SbAsS$_3$ in Pnma, #62 by HSE06+SOC → S$_{undoped}$(900 K) with DOS scattering -896 uV/K
Ti3Mo2 in I4/mmm by r2SCAN+rVV10 → width of the hyperbolic energy window 0.00 eV, CIELAB chroma 4, lightness L* 80, CIELAB red–green component 1, colour coordinate b* 4, minimum plasma frequency over polarization directions 4.66 eV
IrLaGeN in P4/nmm, #129 by r2SCAN → main component V$_{zz}$ of the EFG tensor at La -16.9 ×10²¹ V/m², asymmetry parameter of the electric field gradient at La 0.00, magnitude of the La quadrupole coupling constant 84.2 MHz, highest nuclear quadrupole resonance frequency of lanthanum 18.0 MHz, asymmetry parameter of the electric field gradient at Ge 0.00
Ga$_3$V$_7$ in C2/m, #12 by r2SCAN → K$_0$ 141 GPa
GaAuS$_2$ in Pc, #7 by r2SCAN → DOS effective mass m$_d$* of the conduction band 0.57 m₀, N$_C$ (300 K) 1.1e+19 per cm³, gap to the next-higher conduction band 0.56 eV, hole effective mass m$_h$* 0.78 m₀, effective hole mass for density of states calculations 1.1 m₀, effective density of states for holes at T = 300 K 3e+19 per cm³
CaPtZn2 in Cmcm, (112) surface by r2SCAN → E$_{surf}$ 0.92 J/m²
barytocalcite Ba$_{0.5}$Ca$_{0.5}$CO$_3$, holes by r2SCAN+SOC → Seebeck coefficient α for a doping density of 1e+18/cm³ at 300 K 649 uV/K, Seebeck coefficient α for a doping density of 1e+19/cm³ at 300 K 451 uV/K, Seebeck coefficient α for a doping density of 1e+20/cm³ at 300 K 256 uV/K, Seebeck coefficient α for a doping density of 1e+21/cm³ at 300 K 82 uV/K
AgSr$_8$N$_2$ in C2/m, #12 by r2SCAN+rVV10 → mean Bader charge on strontium atoms 0.76 e, mean Bader charge on silver atoms -1.85 e, mean Bader charge on nitrogen atoms -2.11 e
Sn$_5$In$_4$ in C2/m, #12 by r2SCAN → mean In Bader volume 25.8 Å³, mean Sn Bader volume 28.3 Å³
Sr$_2$BaTe$_3$ in Immm, #71 by r2SCAN+rVV10 shifted to the HSE06 gap → calculated excess of the optical onset over the energy gap 0.54 eV, E$_{onset}$ (direct absorption, α = 10/μm) 3.18 eV, α$_{dir}$(589 nm) 0.00 per μm, ideal solar cell efficiency for a 0.5 μm thick absorber with direct absorption only 4.4 %
BaV2O6·H2O in P212121 by vdW-DF2 → stiffness matrix element C33 35.3 GPa, stiffness matrix element C44 13.1 GPa, stiffness matrix element C66 24.8 GPa
SnO/MoSTe heterobilayer by r2SCAN+rVV10 with HSE06 band edges (remark: this method failed a lab check: barrier for holes) → valence band offset (MoSTe relative to SnO) 1.35 eV